Computed values

Ca4SrP8 [C2/m, no. 12], germanium-on-phosphorus substitution (Ge_{P}), most favourable growth environment for this defect, position 4i, (x, y, z) = (0.45, 0, 0.34) by r2SCAN with HSE06 band edges (remark: further charges may be stable) → defect formation energy at mid-gap 0.18 eV
inverse perovskite SnSr3O, tin antisite on the oxygen site (Sn_{O}), growth conditions giving the lowest defect formation energy by r2SCAN+rVV10 with HSE06 band edges (remark: further charges may be stable) → defect formation energy at mid-gap 4.38 eV
NiCa4O6 [R-3c, no. 167], chlorine-on-oxygen substitution (Cl_{O}), μi fixed by the host's decomposition phases by r2SCAN with HSE06 band edges (remark: further charges may be stable) → defect formation energy at mid-gap 2.28 eV
BaGe2As2 [P42mc], interstitial H, in the growth that favours it most by r2SCAN+rVV10 with HSE06 band edges → defect formation energy at mid-gap 1.52 eV